Computed values

Compound & Space group & Theory & Remark & Result \\
\hline
rhodium iridium sulfide (Rh$_{2}$IrS$_{6}$) & #12 & r2SCAN & - & calculated band gap with spin-orbit coupling 0.00 eV \\
Cd$_{2}$Mg$_{2}$S$_{2}$TeSe & #6 & PBEsol & - & bulk modulus 51 GPa \\
Y$_{2}$Ir$_{3}$PdGa$_{4}$ intermetallic & #115 & r2SCAN & metallic, and in good metals electrons carry most of the heat & bulk over shear modulus 4.85; longitudinal sound speed 4.24 km/s; transverse sound speed 1.70 km/s; mean sound speed 1.93 km/s; Debye temperature 220 K; minimum lattice thermal conductivity 0.62 W/(m K) \\
LaIrGa intermetallic & #62 & r2SCAN & - & states at the Fermi level per eV per atom of its element (La 5d) 0.66; states at the Fermi level per eV per atom of its element (La 4f) 0.085; states at the Fermi level per eV per atom of its element (Ir 5d) 0.39; states at the Fermi level per eV per atom of its element (Ga 4s) 0.043; states at the Fermi level per eV per atom of its element (Ga 4p) 0.53 \\